Calculated properties

Formula & Space group & Method & Lightness in the CIE L*a*b* color space & Color coordinate a* & CIE b* & CIELAB chroma C* \\
\hline
AlCo$_2$Zr$_2$ & P4/mbm & r2SCAN meta-GGA & 80 & 0.00 & 0.00 & 0.00 \\
Ga$_2$ZnAu$_2$Ca & P-3m1 & r2SCAN meta-GGA & 85 & -3 & 8 & 9 \\
Pd$_2$Mg$_5$ & Ibam & r2SCAN meta-GGA & 91 & 0.00 & 5 & 5 \\
Rh$_2$MgY & Fm-3m & r2SCAN meta-GGA & 80 & -3 & 8 & 9 \\
Zn$_3$Ni$_4$Mn & R-3m & r2SCAN meta-GGA & 79 & -1 & 8 & 8 \\
NiY$_2$P & Amm2 & r2SCAN meta-GGA & 75 & -2 & 4 & 4 \\
WVNbTa & F-43m & r2SCAN meta-GGA & 78 & 0.00 & 1 & 1 \\
ZrTi2Ir2In3 & Amm2 & r2SCAN meta-GGA & 79 & 2 & 2 & 3 \\
AlTaGe & C2/c & r2SCAN meta-GGA & 75 & -1 & 4 & 4 \\
Ni9Ge2Si & P4/mmm & r2SCAN meta-GGA & 86 & -1 & 7 & 7 \\
Sc2Mg2Ni & I4/mmm & r2SCAN meta-GGA & 80 & 1 & 6 & 6 \\
Zr2BiSb & P63/mmc & r2SCAN+rVV10 & 73 & 2 & -2 & 3 \\